| Crystal | Space group | Functional | Result |
|---|---|---|---|
| orthorhombic AgZn2F5 | Cmcm | r2SCAN+rVV10 | cell volume V (32 atoms) 402.9 Å³ |
| BaCu4As2 | Cmmm | PET-OMAD-S (machine-learned potential) | cell volume 250.5 Å³; number of formula units Z 2 |
| Ca4AuSb3 | P212121 | r2SCAN | volume of the unit cell 921.0 Å³; number of atoms in the cell 32 |
| trigonal BaCaAg2Zn2 | P-3m1 | r2SCAN+SOC | volume of the unit cell 152.8 Å³; number of atoms in the cell 6 |